tetragonal strontium lanthanum nickel nitride SrLa₅Ni₂N₆ (space group P4/mmm, tetragonal) / PBEsol+DMFT at 600 K with a fixed double counting, paramagnetic / paramagnetic DMFT band gap: 0.0 eV / effective mass enhancement from dynamical mean-field theory: 1.70 / Sommerfeld constant per formula unit calculated within DMFT: 43.7 mJ/(mol K²) / largest instantaneous local magnetic moment along one axis from DMFT: 1.08 μ_B / DMFT long-time local moment along one axis in the paramagnetic state, maximum over sites: 0.30 μ_B
rhombohedral silver copper oxide Ag₃CuO₂ (space group R3̄m, rhombohedral), Zn incorporated on the Cu sublattice, 1 in 4 / AM05 / theoretical electronic gap between occupied and empty levels: 0.000 eV
monoclinic B₂F₈Fe (space group C2/m, monoclinic), (100) surface, terminated by a half layer of F over B, a half layer of F and 2 F / r2SCAN+U+rVV10 / local moment on the iron atoms nearest the surface: 3.49 μ_B
orthorhombic NiAg₅ intermetallic (space group Cmmm, orthorhombic), +0.75% biaxial strain in the (001) plane / EAM (force field) (remark: without LO-TO splitting) / maximum zone-center phonon frequency (no LO-TO splitting): 186 cm^-1